First-principles data

We ran SevenNet-l3i5 (machine-learned potential) on A15 PtTi3 and found that its volume of the unit cell is 128.3 Å³, its number of formula units Z is 2 and its volume per atom is 16.04 Å³.
When Se3Te (Cmmm) is calculated with PBEsol, the unit-cell volume is 191.3 Å³ and the number of atoms in the cell is 8.
We ran PBE on Ba2SiTe4 (P21/m) and found that its volume of the unit cell is 538.4 Å³, its number of formula units Z is 2 and its volume per atom is 38.46 Å³.
We ran PBEsol on Al4C5Zr2 (R-3m) and found that its unit cell volume (hexagonal axes, 33 atoms) is 392.7 Å³.